Simulation summary

AgLa2P2O in C2/m | HSE | unit cell volume: 505.4 Å³ | number of formula units Z: 4 | volume per atom: 21.06 Å³
Sb2InGaS6 in R3 | DFT-LDA | unit cell volume (hexagonal axes): 667.6 Å³ | number of formula units Z: 3
CdGd2Se4 in Fd-3m | r2SCAN+rVV10 | unit cell volume: 1630 Å³ | number of atoms in the cell: 56
LuNi in P63/mmc | GGA-PBE | unit cell volume: 79.08 Å³ | number of formula units Z: 2
PbOsF6 in R-3 | HSE | unit cell volume (hexagonal axes, 24 atoms): 334.7 Å³ | volume per atom: 13.95 Å³
CoRa3O5 in P63mc | r2SCAN+U | unit cell volume (Z = 2): 346.1 Å³
Ga4Se3S in Cm | HSE06+D3(BJ) | unit cell volume: 365.9 Å³ | number of formula units Z: 2
Ra5Ba in Cmmm | r²SCAN | unit cell volume: 857.4 Å³ | number of formula units Z: 2
PtTi in R-3m | EAM (force field) | unit cell volume (hexagonal axes): 96.06 Å³ | number of formula units Z: 3 | volume per atom: 16.01 Å³
VHg2KBr8 in P-1 | r2SCAN+rVV10 | unit cell volume (Z = 1): 367.7 Å³
MgAl2O5H2 in C2/m | r2SCAN+D3 | unit cell volume: 161.8 Å³ | number of formula units Z: 2 | volume per atom: 8.090 Å³
RhRuBa2Ge2 in P-4m2 | r²SCAN (remark: doubtful: it relaxed to a cell whose proportions differ from the given one's by over 8%) | unit cell volume (Z = 1): 176.0 Å³
SbAs3Se6 in Pmc21 | rev-vdW-DF2 | unit cell volume: 503.7 Å³ | number of formula units Z: 2
Hf3Ti2In in Cmmm | GGA-PBEsol | unit cell volume (12 atoms): 236.6 Å³ | volume per atom: 19.72 Å³
WRuN2 in P63/mmc | PET-MAD-S 1.6 (machine-learned potential) | unit cell volume: 79.67 Å³ | number of formula units Z: 2
tin monotelluride in Pnma | DFT-LDA | unit cell volume: 242.8 Å³ | number of atoms in the cell: 8